Within EV93, tungstia (#14) is found to have a computed energy gap of 2.1 eV. In the lab, WO3 (monoclinic) shows a band gap of 2.6 eV (approximate value). Ge₂SiAs (#148) was studied in HSE06, where its computed energy gap equals 0.9 eV.